DFT results

GGA-PBEsol predicts that Ag2BrI (P4/mmm) has a density of 7.008 g/cm³, a mean distance to the nearest neighbour of 2.901 Å, a lattice constant a of 4.154 Å, a lattice constant c of 5.801 Å and a mean distance from the Ag site to its 6 nearest neighbours of 2.925 Å.
r2SCAN+rVV10 gives CuMgNiCoSe4 (P2_1/m) a density of 5.70 g/cm³, an energy above competing phases of 78 meV/atom, a cohesive energy of 3.88 eV/atom and a states at Fermi level of 0.37 per eV per atom.
r²SCAN predicts that MgAg6Sn (Pmm2) has a density of 9.05 g/cm³, an energy above competing phases of 24 meV/atom, a cohesive energy of 2.82 eV/atom and a states at Fermi level of 0.31 per eV per atom.
r2SCAN+rVV10 gives MoSe2 (P-6m2) (remark: elastically unstable) a density of 6.23 g/cm³. In experiments on MoSe2 (hexagonal, P63/mmc), the density is 6.9 g/cm³ (298 K).
r²SCAN predicts that TlAsO2 (Cc) has a density of 6.63 g/cm³, an energy above competing phases of -9 meV/atom and a cohesive energy of 3.78 eV/atom.
r2SCAN+rVV10 predicts that Al0.63Si0.27B0.1O1.635 glass (remark: a learned potential made the glass) has a density of 2.810 g/cm³, a Young's modulus of 113.009 GPa, a mean coordination of the cations of 4.260, a mean bond length of 1.733 Å and a formation energy of -3.034 eV/atom.
r²SCAN gives Pd3Ge (I4/mcm) a density of 10.9 g/cm³.
r²SCAN gives NbTcB3 (Cmcm) a density of 7.80 g/cm³, an energy above competing phases of 1 meV/atom, a cohesive energy of 6.89 eV/atom and a states at Fermi level of 0.27 per eV per atom.
r2SCAN+rVV10 gives MoRuBe (Pnma) a density of 9.36 g/cm³, an energy above competing phases of 84 meV/atom, a cohesive energy of 5.68 eV/atom and a states at Fermi level of 0.52 per eV per atom.
r²SCAN predicts that GeSe (R3m) has a density of 5.28 g/cm³, an energy above competing phases of 68 meV/atom and a cohesive energy of 3.37 eV/atom. Measurements on GeSe (Pnma) find a cohesive energy of 642 kJ/mol (heats of formation). Measurements on GeSe (orthorhombic, Pnma) find a density of 5.529 g/cm³.
GGA-PBEsol gives Sc2AlN3 (Pmmm) a density of 4.248 g/cm³, a mean distance to the nearest neighbour of 2.146 Å, a lattice constant a of 3.071 Å, a lattice constant b of 4.393 Å, a lattice constant c of 9.210 Å and a mean distance from the Al site to its 6 nearest neighbours of 2.152 Å.
r²SCAN predicts that Mn2Al9 (Cmcm) has a density of 3.56 g/cm³, an energy above competing phases of 23 meV/atom, a cohesive energy of 3.67 eV/atom and a states at Fermi level of 0.39 per eV per atom.
r2SCAN+rVV10 gives Zn0.56Si0.24In0.12Ga0.08O1.34 glass (remark: a learned potential made the glass) a density of 4.795 g/cm³, a Young's modulus of 89.213 GPa, a mean coordination of the cations of 4.300, a mean bond length of 1.921 Å and a formation energy of -2.060 eV/atom.
r²SCAN gives W6GeSi (Pmma) a density of 16.39 g/cm³, an energy above competing phases of 36 meV/atom, a cohesive energy of 7.07 eV/atom and a states at Fermi level of 0.21 per eV per atom.
HSE gives Mg2Cd2ZnS5 (P1) (P1-ordered, unlike-pair fraction 60%) a density of 3.582 g/cm³, a mean distance to the nearest neighbour of 2.426 Å, a lattice constant a of 6.977 Å, a lattice constant b of 8.078 Å and a lattice constant c of 8.997 Å.
GGA-PBEsol gives InBPSb (P21/m) a density of 5.613 g/cm³, a mean distance to the nearest neighbour of 2.179 Å, a lattice constant a of 3.185 Å, a lattice constant b of 5.515 Å, a lattice constant c of 9.506 Å and a β of the conventional cell of 99.55 °.
r²SCAN gives V (Fddd) a density of 6.281 g/cm³, a mean distance to the nearest neighbour of 2.422 Å, a lattice constant a of 2.422 Å, a lattice constant b of 4.982 Å, a lattice constant c of 8.930 Å and a mean distance from the V site to its 10 nearest neighbours of 2.643 Å. As measured, V (Im-3m) has a density of 6100 kg/m³ (at STP).
r²SCAN gives rocksalt HoAs a density of 8.28 g/cm³, an energy above competing phases of -299 meV/atom and a states at Fermi level of 0.08 per eV per atom.
r2SCAN+rVV10 gives Ti2GeO6 (P4_2/mnm) a density of 4.88 g/cm³ and a cohesive energy of 6.30 eV/atom.
r2SCAN+rVV10 predicts that TlScS2 (P6_3/mmc) has a density of 5.71 g/cm³, an energy above competing phases of -30 meV/atom and a cohesive energy of 4.79 eV/atom.
r²SCAN predicts that Zr4IrGa (P4/mcc) has a density of 8.46 g/cm³.
r²SCAN gives amorphous Co74B20P6 (remark: a learned potential made the glass) a density of 8.128 g/cm³, a mean coordination of 12, a mean bond length of 2.392 Å and a formation energy of -0.026 eV/atom.
r²SCAN gives CrTiSe2 (P-3m1) a density of 5.72 g/cm³, an energy above competing phases of 80 meV/atom, a cohesive energy of 4.27 eV/atom and a states at Fermi level of 0.39 per eV per atom.
r²SCAN predicts that CsWO3F (P-6) has a density of 5.96 g/cm³, an energy above competing phases of -17 meV/atom and a cohesive energy of 5.60 eV/atom.
r2SCAN+rVV10 gives Pb4Te3Se (P2/c) a density of 8.16 g/cm³, an energy above competing phases of 11 meV/atom and a cohesive energy of 3.35 eV/atom.
r2SCAN+rVV10 gives Al-P-Si-Ti-O glass (cation ratio Al:P:Si:Ti = 42:26:23:9) (remark: a learned potential made the glass) a density of 2.552 g/cm³, a Young's modulus of 77.528 GPa, a mean coordination of the cations of 4.149, a mean bond length of 1.688 Å and a formation energy of -2.922 eV/atom.
r2SCAN+rVV10 predicts that Cu2BeGeS4 (I-4) has a density of 4.13 g/cm³, an energy above competing phases of -4 meV/atom and a cohesive energy of 4.19 eV/atom.
r2SCAN+rVV10 predicts that CaZrSe3 (P2/m) has a density of 4.49 g/cm³, an energy above competing phases of 30 meV/atom and a cohesive energy of 5.11 eV/atom.
r2SCAN+rVV10 predicts that Ge31Se34Si35 glass (remark: a learned potential made the glass) has a density of 3.99 g/cm³.
r²SCAN gives Ti4RuGe (P2_1/m) a density of 6.53 g/cm³, an energy above competing phases of 55 meV/atom, a cohesive energy of 5.39 eV/atom and a states at Fermi level of 0.41 per eV per atom.
r2SCAN+rVV10 predicts that Mo3S2Se4 (P-3m1) has a density of 6.279 g/cm³, a mean distance to the nearest neighbour of 2.503 Å, a lattice constant a of 3.276 Å, a lattice constant c of 19.00 Å and a mean distance from the Mo site to its 6 nearest neighbours of 2.503 Å.
r2SCAN+rVV10 gives amorphous Hf52Sr39Y9 oxynitride with 7% N (remark: a learned potential made the glass) a density of 7.02 g/cm³.